First-principles data

[r²SCAN] ZrRhIrIn (#216): total magnetic moment per atom = 0.13 μB per atom
[LDA] ZnNi5 (#189): total magnetic moment per atom = 0.29 μB per atom